First-principles data

Boltzmann equation in r2SCAN+rVV10 predicts that AgSb₄Te₇ [P-3m1] (remark: without scattering by electrons; metallic, and in good metals electrons carry most of the heat; the lattice part leaves out scattering by electrons, so may be too high) has an isotropic average of the lattice thermal conductivity tensor at 300 K (Boltzmann transport, r2SCAN meta-GGA) of 1.25 W/(m K).

Boltzmann equation in r2SCAN predicts that ordered Mg₀.₅Zn₀.₅Cl₂ [I4₁cd] (temperature: 300) has an isotropic average of the lattice thermal conductivity tensor at 300 K (Boltzmann transport, r2SCAN meta-GGA) of 0.32 W/(m K), a κ_lat along the lowest-conductivity axis (T = 300 K, BTE, r²SCAN) of 0.28 W/(m K), a κ_ph anisotropy ratio (max/min, 300 K, r2SCAN-BTE) of 1.39, a mean phonon Γ/ω (r2SCAN, 300 K) of 5.1 % and a r2SCAN coherence fraction κ_C/(κ_P + κ_C) at 300 K of 61 %.

In experiments on CuAlO2 (R-3m), the thermal conductivity is 3.5 W/(m K) (delafossite, 298 K). Boltzmann equation in r2SCAN gives delafossite CuAlO2 [R-3m] (temperature: 300) an isotropic average of the lattice thermal conductivity tensor at 300 K (Boltzmann transport, r2SCAN meta-GGA) of 62.10 W/(m K), an average phonon broadening relative to mode frequency at 300 K from the BTE with the r2SCAN functional of 1.83 % and a coherence fraction κ_C/(κ_P + κ_C) at 300 K from r2SCAN BTE calculations of 0.25 %.